First-principles data

Y3InO6 (Pc)
functional: DFT (PBEsol)
cell volume (20 atoms): 268.8 Å³

La$_4$AgAl (#123)
functional: DFT (PBEsol)
cell volume (6 atoms): 169.2 Å³

In2O2Te (I4/mmm)
functional: SCAN+rVV10
cell volume: 173.8 Å³
number of formula units Z: 2

Ga$_2$Al$_2$N$_3$As (#25)
functional: SevenNet-l3i5 (machine-learned potential)
remark: doubtful: it relaxed to a cell whose proportions differ from the given one's by over 8%
cell volume: 107.9 Å³
number of formula units Z: 1

Cs$_2$ZrBi$_2$ (#72)
functional: r2SCAN+rVV10
cell volume: 969.8 Å³
number of atoms in the cell: 20

GeSi$_5$ (#44)
functional: DFT (PBEsol)
cell volume: 246.6 Å³
number of formula units Z: 2

Zr$_6$AlTe$_2$ (#189)
functional: DFT (PBEsol)
cell volume: 192.8 Å³
number of atoms in the cell: 9

Ag$_4$Co (#72)
functional: EAM (force field)
cell volume (20 atoms): 332.6 Å³
volume per atom: 16.63 Å³